We ran the RPA on formation and cohesion (on r²SCAN's orbitals) on Ba3SrI8 [I4/mmm] and found that its cohesive energy by the RPA is 3.41 eV per atom and its formation energy by the RPA is -2.05 eV per atom.
When PdCoP2O7 [C2, #5] is calculated with r²SCAN+U, the largest spin moment within a sphere is 2.58 μB.
We ran GGA-PBEsol on HfZrSn2As2 [P4mm] and found that its volume is 21 Å³/atom.
When Ag2Y3KSe6 [C2/m, #12] is calculated with r²SCAN+rVV10, the formation energy is -1.6 eV/atom.